Computed values

Y6Sc2Zn in P42/mnm / r2SCAN meta-GGA / shortest Y–Zn bond length 3.12 Å / shortest Y–Sc bond length 3.25 Å
TiMo7 in P4/mmm, (112) surface / r2SCAN meta-GGA / surface energy 2.97 J m⁻²
ordered TiRhSb0.5As0.5 in P-4m2 / HSE06 hybrid DFT / second-order elastic constant C13 133.8 GPa / second-order elastic constant C33 243.4 GPa / second-order elastic constant C44 74.96 GPa / ν_VRH 0.328 / vL (polycrystal) 5.739 km s⁻¹ / vt (polycrystal) 2.906 km s⁻¹
Pd3Au12Zn in P4/mmm / r2SCAN meta-GGA / unscreened plasma frequency 6.71 eV / rms Fermi velocity ⟨v_F²⟩^(1/2) 9.37 ×10⁵ m/s / interconnect figure of merit ρλ 11.0 ×10⁻¹⁶ Ω m² / plasma frequency along the direction where it is lowest 6.68 eV / maximum plasma energy ħω_p 6.72 eV / resistivity × MFP along the best axis 10.9 ×10⁻¹⁶ Ω m²